DFT results

crystal & symmetry & case & method & result \\
\hline
Ba$_{3}$SrRhO$_{6}$ & R$\bar{3}$c & at 600 K & r2SCAN & κ$_{L}$ along a 1.7 W/(m K); lattice thermal conductivity along the b axis 1.7 W/(m K); phonon thermal conductivity parallel to c 2.5 W/(m K) \\
Cu$_{3}$TaSe$_{2}$S$_{2}$ & Cmm2 & at 600 K & r2SCAN & lattice heat conductivity 2.4 W/(m K); lattice contribution to thermal conductivity in the isotopically pure limit 2.4 W/(m K); lattice thermal conductivity κ$_{L}$ for 100 nm grains 1.6 W/(m K); lattice thermal diffusivity 1.3 mm²/s; heat capacity at constant volume (C$_{v}$) 1.87 MJ/(m³ K); heat-capacity-weighted anharmonic phonon linewidth as a percentage of frequency 5.9 \\